Computed values

hexagonal TlAgCa [P-6m2, No. 187]
functional: r2SCAN
energy liberated by reaction with solid Al: 0.37 eV per Al atom
first-stage gravimetric Al uptake capacity: 3.1 %